DFT results

CaAgZn (C2/m) by WC => cell volume (Z = 4) 253.6 Å³
rubidium hydroxide (RbOH) (P2_1/m, No. 11) by PBEsol => volume of the unit cell 98.59 Å³, number of atoms in the cell 6
Y6PS5 (C2/m, No. 12) by r2SCAN => unit cell volume 514.8 Å³, number of formula units Z 2, volume per atom 21.45 Å³
Ba2CoCuN (P4/mmm, No. 123) by MS0 => unit-cell volume (Z = 1) 113.8 Å³
GeSc2S2Te2 (Imm2) by r2SCAN (remark: doubtful: it relaxed to a cell whose proportions differ from the given one's by over 8%) => cell volume V 352.7 Å³, number of formula units Z 2
CsAg2Cl2I (P2_1/m, No. 11) by r2SCAN => unit-cell volume (12 atoms) 399.2 Å³, volume per atom 33.26 Å³
zinc-blende aluminum nitride by PBEsol => cell volume V (8 atoms) 83.92 Å³
ordered MnAl0.5Ga0.5 (P4/mmm, No. 123) by PBEsol => conventional cell volume (4 atoms) 49.36 Å³